DFT results

When Y2Ir3Rh [R-3m] is calculated with HSE06, the unit cell volume (hexagonal axes, Z = 3) is 316.5 Å³.